First-principles data

Formula; Space group; Functional; Result
CaIn2As2; R-3m; rev-vdW-DF2; "unit cell volume (hexagonal axes) 404.2 Å³; number of atoms in the cell 15"
Zn₄Au₆NbTa; P4/mmm; r²SCAN; "unit cell volume 390.2 Å³; number of formula units Z 2"
wurtzite beryllium selenide; -; r²SCAN; "unit cell volume 69.10 Å³; number of formula units Z 2"
VTi₂ScB₈; Fmmm; r²SCAN; unit cell volume (48 atoms) 414.7 Å³
Fe₂La₂S₅; Cmc2₁; r²SCAN; unit cell volume (Z = 4) 744.5 Å³
SnY₂Na₂S₆; C2/m; r²SCAN; unit cell volume (Z = 2) 531.1 Å³
NbGaSi; Cmcm; r²SCAN; unit cell volume (Z = 4) 184.8 Å³
AlIn₄Sb₂As₃; R3m; r²SCAN; unit cell volume (hexagonal axes, 30 atoms) 900.4 Å³
CoZrN2Cl; F222; GGA-PBEsol; "unit cell volume 292.6 Å³; number of atoms in the cell 20"
YTaSi; I4/mmm; r²SCAN; "unit cell volume 248.4 Å³; number of formula units Z 4; volume per atom 20.70 Å³"
monoclinic Cr₃Se₄; C2/m; r²SCAN; "unit cell volume 280.1 Å³; number of formula units Z 2"
Mo₁₃Nb₃; Pm-3m; r²SCAN; "unit cell volume 256.0 Å³; number of atoms in the cell 16; volume per atom 16.00 Å³"
Y₄PNS₂; P2/m; OFR2; "unit cell volume (Z = 1) 155.9 Å³; volume per atom 19.49 Å³"
YRh2IrGa4; R-3m; r²SCAN; "unit cell volume (hexagonal axes, Z = 3) 392.9 Å³; volume per atom 16.37 Å³"
MoAl5; R-3c; r2SCAN+rVV10; "unit cell volume (hexagonal axes, Z = 6) 543.3 Å³; volume per atom 15.09 Å³"
K₅BrCl₄; R-3m; r2SCAN+rVV10; "unit cell volume (hexagonal axes) 935.1 Å³; number of formula units Z 3"
InRh₂Sc; Fm-3m; SG4; "unit cell volume 257.1 Å³; number of formula units Z 4"
VSb₃O₇; P-1; r2SCAN+rVV10; "unit cell volume 684.2 Å³; number of formula units Z 4"
ZrTiN2; P-6; GGA-PBEsol; "unit cell volume 138.6 Å³; number of atoms in the cell 12"
OsO₅P; C2/c; r²SCAN; unit cell volume (Z = 4) 344.7 Å³
AlInO3; P63/mmc; LDA; unit cell volume (10 atoms) 106.3 Å³
lithium borocarbide (LiBC); P6₃/mmc; r2SCAN+rVV10; "unit cell volume (6 atoms) 45.30 Å³; volume per atom 7.550 Å³"
A15 AuV₃; -; OFR2; unit cell volume (Z = 2) 111.9 Å³
ZnSrSi; P-6m2; GGA-PBEsol; "unit cell volume 69.75 Å³; number of atoms in the cell 3; volume per atom 23.25 Å³"